SrGe<sub>2</sub>O<sub>5</sub> [P-1, #2] was studied in SevenNet-0 (machine-learned potential), where its conventional cell volume equals 199.9 Å³, its number of formula units Z equals 2 and its volume per atom equals 12.49 Å³.

Within HISS+SOC, CsRbAg6Te3S [Cm] is found to have a conventional cell volume (24 atoms) of 895.4 Å³ and a volume per atom of 37.31 Å³.

TlAuBr<sub>3</sub> [Cmc2<sub>1</sub>, #36] was studied in HSE06+D3, where its conventional cell volume equals 632.4 Å³ and its number of formula units Z equals 4.

CoAg [P-6m2, #187] was studied in PET-OMat-S (machine-learned potential), where its conventional cell volume (2 atoms) equals 29.10 Å³ and its volume per atom equals 14.55 Å³.

NaBiS2 [R-3m] was studied in MACE-MPA-0 (machine-learned potential), where its conventional cell volume (hexagonal axes) equals 293.9 Å³ and its number of atoms in the cell equals 12.

AsO<sub>2</sub> [C2/c, #15] was studied in r²SCANh, where its conventional cell volume equals 247.2 Å³, its number of formula units Z equals 8 and its volume per atom equals 10.30 Å³.

Si<sub>7</sub>B [I-42m, #121] was studied in GGA-PBE, where its conventional cell volume (16 atoms) equals 291.4 Å³ and its volume per atom equals 18.21 Å³.

Within GGA-PBEsol, HfMn<sub>2</sub>Al<sub>4</sub> [I4/mmm, #139] is found to have a conventional cell volume (14 atoms) of 205.7 Å³.